DFT results

r2SCAN+U run on RbBa2VF8 [No. 10] finished: E above hull = 97 meV per atom, density ρ = 4.41 g/cc
r2SCAN run on K3Eu(PO4)2 [No. 11] finished: local magnetic moment on Eu = 5.97 μ_B
optB86b-vdW run on manganese(II) orthosilicate [No. 62] finished: computed bandgap energy = 1.34 eV
r2SCAN run on Zr2Ir3PtSi4 [No. 115] finished: ρ × λ (worst axis) = 27.4 ×10⁻¹⁶ Ω m²
r2SCAN run on Cu contact on InAlP2(110) finished: energy per unit interface area = 1.03 J/m^2
r2SCAN run on Pd2Ag11Zn7 [No. 123] finished: ρ(300 K) = 8.4 micro-ohm cm
r2SCAN run on Ta3NbPd4 [No. 139] finished: electronic DOS in a window of about ±0.4 eV centered on the Fermi energy = 0.688 states/eV per atom, maximum zone-centre phonon frequency ω_max of the modelled cell = 225.8 cm-1, energy relative to the composition-weighted average of NbPd and TaPd in their P4/mmm forms = -1.888 meV per atom
DD-RSH-CAM run on SnSi5N8 [No. 82], at the lattice parameters of GeSi5N8 finished: computed bandgap energy = 5.88 eV